Computed values

[r2SCAN+rVV10] lanthanum monoselenide (100)/SrMg2N2 (0001) junction: shortest nearest-neighbour distance across the interface = 2.57 angstrom, interface dipole Δ = 0.875 eV